First-principles data

zirconium(IV) chloride (ZrCl4) [P2/c, monoclinic] / MACE-MPA-0+D3(BJ) (machine-learned potential) / cell volume V 284.3 Å³ / number of formula units Z 2
HgLi2SiSe2Te2 [Fmm2, orthorhombic] / PBEsol+D3(BJ) / cell volume (32 atoms) 814.6 Å³ / volume per atom 25.46 Å³
barium manganese antimonide BaMn2Sb2 [I4/mmm, tetragonal] / r2SCAN / conventional cell volume 281.7 Å³ / number of atoms in the cell 10
yttrium nickel arsenide Y2Ni12As7 [P-6, hexagonal] / r2SCAN / unit cell volume 284.8 Å³ / number of formula units Z 1
Ta-W-Pd compound Ta6WPd [I4/mmm, tetragonal] / AM05 / volume of the unit cell (16 atoms) 270.6 Å³ / volume per atom 16.91 Å³
Ir5Sn4Po2 [P-3m1] / r2SCAN / volume of the conventional unit cell 239.5 Å³ / number of formula units Z 1
zinc cobalt sulfide ZnCoS2 [P-4m2, tetragonal] / rVV10 / volume of the unit cell (4 atoms) 76.41 Å³
Y-Ni-In compound YNiIn [P-62m, hexagonal] / PBEsol / cell volume V 175.0 Å³ / number of formula units Z 3
commensurate CDW 1T-tantalum diselenide [P-1, triclinic] / r²SCAN+rVV10 / volume of the unit cell (Z = 13) 871.7 Å³
MoW3S5Te2Se [Pm, monoclinic] / rev-vdW-DF2 / unit cell volume (12 atoms) 244.7 Å³ / volume per atom 20.39 Å³
Ir-Ni compound Ir11Ni [P-6m2, hexagonal] / r2SCAN / unit-cell volume (12 atoms) 168.1 Å³
SnSi2O6 [C222, orthorhombic] / PBE / cell volume (Z = 2) 298.0 Å³
rock-salt TaC [Fm-3m] / PBE / unit cell volume (8 atoms) 89.83 Å³ / volume per atom 11.23 Å³
potassium copper scandium selenide KCuScSe3 [Cmcm, orthorhombic] / r2SCAN / unit cell volume (Z = 4) 586.6 Å³
Pb3Se2Te [P2_1/m, monoclinic] / PBEsol / unit cell volume (Z = 2) 359.7 Å³
Te7Se5 [P1, triclinic] / r²SCAN+D3(BJ)-ATM (remark: doubtful: it relaxed to a cell whose proportions differ from the given one's by over 8%) / volume of the unit cell 381.7 Å³ / number of atoms in the cell 12